Computed values

* BaTc2O8 [C2/m]: r2SCAN shifted to the HSE06 gap long-wavelength index of refraction 2.03, high-frequency dielectric constant 4.11, refractive index n (λ = 589 nm) 2.10, optical anisotropy Δn in the long-wavelength limit 0.044, birefringence at 589 nm 0.050, constringence 21
* orthorhombic RhAuAg4 [Pmmm, orthorhombic]: PBEsol (remark: without LO-TO splitting) highest optical phonon frequency at Γ 192 cm-1